Computed values

r2SCAN+U+rVV10 predicts that SnCu<sub>3</sub>Tl<sub>2</sub>O<sub>6</sub> in P-3m1, no. 164 has a net magnetization of 0.0 μB/atom.